With r2SCAN, we obtain for orthorhombic Mg₂MnRh₃ in Cmmm, orthorhombic a shortest Mn–Rh distance of 2.60 Å and a shortest Mg–Rh distance of 2.63 Å.
With r2SCAN, we obtain for cubic Fr₂NaYF₆ in Fm3̄m, cubic an Y 4d PDOS per atom integrated over occupied states of 1.0, a normalized first moment of the occupied Y 4d projected density of states about the VBM of -1.54 eV, a F 2p PDOS per atom integrated over occupied states of 5.7 and a normalized first moment of the occupied F 2p projected density of states about the VBM of -0.65 eV.
With r2SCAN, we obtain for the (10-12) surface of BaCa2O3 in P-3m1 a surface ionisation energy of 3.72 eV.
In experiments on CdSe (α (hexagonal), P63mc), the formation enthalpy is -136 kJ/mol (298 K). Calculations on hexagonal cadmium selenide in P6₃/mmc, hexagonal with PET-OMat-S (machine-learned potential) yield a ΔHf of -0.45 eV per atom.
With r2SCAN with HSE06 band edges, we obtain for a N atom occupying an O lattice site in orthorhombic calcium orthostannate in Imma, orthorhombic (8h site at (0, 0.04, 0.25)) an acceptor ionization energy (0/1-) of 2.31 eV and a (0/1-) level's depth below the conduction band minimum of 1.43 eV.
With r2SCAN+rVV10, we obtain for orthorhombic Cs₂HgCl in Cmcm, orthorhombic a plasma frequency ωp of 2.14 eV, a root-mean-square Fermi velocity of 3.45 ×10⁵ m/s, a figure of merit ρ0λ of 46.5 ×10⁻¹⁶ Ω m², a ħω_p,min of 0.49 eV, a maximum plasma frequency of 3.10 eV and a ρλ product along the best axis of 24.2 ×10⁻¹⁶ Ω m².
Calculations on monoclinic Y₂Pd₃Cu₂ in C2/m, monoclinic with r2SCAN yield a Cu–Cu nearest-neighbor distance of 2.42 Å, a shortest Pd–Cu distance of 2.58 Å and a shortest Y–Pd distance of 2.84 Å.
Calculations on La in place of Ti at the interface of C54-TiSi2(111) on Si(001) (1.12×10¹⁴ per cm²) with HSE06 (remark: a lone dopant may differ; an idealized interface; the same calculation in r2SCAN failed its lab check) yield a segregation energy from bulk C54-TiSi₂ of -4.63 eV and an electron barrier change due to interface doping, ΦBn(doped) − ΦBn(clean) of -0.10 eV.
With PBEsol, we obtain for rhombohedral Ba₃In₄O₉ in R3, rhombohedral a lowest Γ-point phonon frequency excluding acoustic modes (imaginary reported as negative) of 26.44 cm-1, an average ε∞ of 4.823, a polarization-averaged long-wavelength refractive index of 2.196 and a birefringence (ne − no) of 0.040.
With r2SCAN, we obtain for LaCuO3 in Pm-3m an E_hull of 18 meV per atom, a cohesive energy Ec of 5.52 eV per atom and a density of 7.34 g/cm^3.
With r2SCAN+U, we obtain for tetragonal FeIn₂O₄ in I4₁/amd, tetragonal a VB1–VB2 splitting in the spin channel of the VBM of 1.47 eV.
Calculations on monoclinic Sr₂NpHfO₆ in C2/m, monoclinic with r2SCAN yield a Np-projected spin moment magnitude from a calculation with spin-orbit coupling of 2.45 Bohr magnetons.
With LAK, we obtain for α-silver gallium oxide a directionally averaged hole effective mass (harmonic mean) of 0.936 m_0.
Calculations on an O monovacancy in kotoite (magnesium orthoborate) (8h site at (0.2, 0.7, 0.36)) with r2SCAN with HSE06 band edges yield a (2+/0) level relative to the valence band maximum of 3.78 eV, a (2+/0) level's depth below the conduction band minimum of 3.49 eV, an acceptor ionization energy (0/1-) of 6.24 eV, a (0/1-) level's depth below the conduction band minimum of 1.03 eV, a (1-/2-) level relative to the valence band maximum of 6.45 eV and a (1-/2-) level's depth below the conduction band minimum of 0.82 eV.
With PBEsol, we obtain for orthorhombic La₂PtAuZn₄ in Amm2, orthorhombic a lowest Γ-point phonon frequency excluding acoustic modes (imaginary reported as negative) of 63.36 cm-1, an electron-phonon interaction constant lambda of 0.531 and an electron mean free path (EMFP) at 300 K of 4.062 nm.
Calculations on tetragonal HfRhPtIn in I4̄m2, tetragonal with r2SCAN yield an asymmetry parameter η of the Hf EFG tensor of 0.00, a rhodium electric field gradient (Vzz) of -6.75 ×10²¹ V/m² and an asymmetry parameter η of the Rh EFG tensor of 0.00.